{"formula": "Cd2Hg3Se2TeS2", "sg": "Pm", "xc": "GGA-PBEsol", "unit cell volume (20 atoms) [Å³]": 567.0}
{"formula": "Hf2Pt3", "sg": "I4/mmm", "xc": "r²SCAN", "unit cell volume [Å³]": 176.2, "number of formula units Z": 2, "volume per atom [Å³]": 17.62}
{"formula": "Ca2LaAu2", "sg": "P4/mbm", "xc": "PET-OMat-S (machine-learned potential)", "unit cell volume [Å³]": 284.5, "number of atoms in the cell": 10}
{"formula": "Ti2In3", "sg": "P4/m", "xc": "LDA", "unit cell volume (Z = 2) [Å³]": 185.6}
{"formula": "hexagonal close-packed Ni", "xc": "GGA-PBEsol", "unit cell volume (2 atoms) [Å³]": 20.83, "volume per atom [Å³]": 10.41}
{"formula": "RbGe2Br5", "sg": "Cmcm", "xc": "r²SCAN+rVV10", "unit cell volume (Z = 4) [Å³]": 1000}
{"formula": "Mo6PtCu", "sg": "Pm-3", "xc": "BEEF-vdW", "unit cell volume (Z = 1) [Å³]": 123.3}
{"formula": "LaNi2SnPb", "sg": "I4mm", "xc": "GGA-PBE", "unit cell volume [Å³]": 220.1, "number of formula units Z": 2}